Simulation summary

1. cubic perovskite KNiF₃, double counting: following, kelvin: 600: PBEsol+DMFT at 600 K magnetic ions' share of the states at the poorer edge of the gap by DMFT, taken as 0 if there is no gap or a wide band sets it 87 %
2. Na₂MnRuO₄ (P2/m), double counting: following, kelvin: 600: PBEsol+DMFT at 600 K magnetic ions' share of the states at the poorer edge of the gap by DMFT, taken as 0 if there is no gap or a wide band sets it 0.0 %
3. Sr₂FeO₄ (Cmce), double counting: following, kelvin: 600: PBEsol+DMFT at 600 K magnetic ions' share of the states at the poorer edge of the gap by DMFT, taken as 0 if there is no gap or a wide band sets it 0.0 %
4. RbMn₂AsS (I4mm), double counting: following, kelvin: 600: PBEsol+DMFT at 600 K magnetic ions' share of the states at the poorer edge of the gap by DMFT, taken as 0 if there is no gap or a wide band sets it 26 %
5. NiVO₃ (P-1), j: 0.2, double counting: following, kelvin: 600: PBEsol+DMFT at 600 K with J = 0.2 eV magnetic ions' share of the states at the poorer edge of the gap by DMFT, taken as 0 if there is no gap or a wide band sets it 0.0 %
6. Y₂Co₃Al (P6₃/mmc), double counting: fixed, kelvin: 600: PBEsol+DMFT at 600 K with a fixed double counting magnetic ions' share of the states at the poorer edge of the gap by DMFT, taken as 0 if there is no gap or a wide band sets it 0.0 %
7. Zr₈Fe₄B (Fd-3m), double counting: fixed, kelvin: 600: PBEsol+DMFT at 600 K with a fixed double counting magnetic ions' share of the states at the poorer edge of the gap by DMFT, taken as 0 if there is no gap or a wide band sets it 0.0 %
8. 4H-Ba₀.₅Sr₀.₅MnO₃: PBEsol+DMFT at 600 K magnetic ions' share of the states at the poorer edge of the gap by DMFT, taken as 0 if there is no gap or a wide band sets it 63 %, mean lasting moment of the Mn atoms by DMFT 2.9 μB
9. Fe4NiAl8 (I4/mmm), u: 8.5, double counting: fixed, kelvin: 600: PBEsol+DMFT at 600 K with U = 8.5 eV and a fixed double counting magnetic ions' share of the states at the poorer edge of the gap by DMFT, taken as 0 if there is no gap or a wide band sets it 0.0 %
10. VMoO₅ (P4/n), double counting: following, kelvin: 600: PBEsol+DMFT at 600 K magnetic ions' share of the states at the poorer edge of the gap by DMFT, taken as 0 if there is no gap or a wide band sets it 45 %
11. MnRuOs₃ (Cmcm), double counting: fixed, kelvin: 600: PBEsol+DMFT at 600 K with a fixed double counting magnetic ions' share of the states at the poorer edge of the gap by DMFT, taken as 0 if there is no gap or a wide band sets it 0.0 %
12. infinite-layer SrFeO₂, u: 7.2, double counting: following, kelvin: 600: PBEsol+DMFT at 600 K with U = 7.2 eV magnetic ions' share of the states at the poorer edge of the gap by DMFT, taken as 0 if there is no gap or a wide band sets it 0.0 %
13. LuCo₄As₂ (P4₂/mnm), double counting: fixed, kelvin: 600: PBEsol+DMFT at 600 K with a fixed double counting magnetic ions' share of the states at the poorer edge of the gap by DMFT, taken as 0 if there is no gap or a wide band sets it 0.0 %
14. Ba₃MnN₃ (P6₃/m): PBEsol+DMFT at 600 K magnetic ions' share of the states at the poorer edge of the gap by DMFT, taken as 0 if there is no gap or a wide band sets it 0.0 %
15. ZrCrB4 (P6/mmm), double counting: fixed, kelvin: 600: PBEsol+DMFT at 600 K with a fixed double counting magnetic ions' share of the states at the poorer edge of the gap by DMFT, taken as 0 if there is no gap or a wide band sets it 0.0 %
16. Mn3Fe3O8 (R-3m), double counting: fixed, kelvin: 600: PBEsol+DMFT at 600 K with a fixed double counting magnetic ions' share of the states at the poorer edge of the gap by DMFT, taken as 0 if there is no gap or a wide band sets it 0.0 %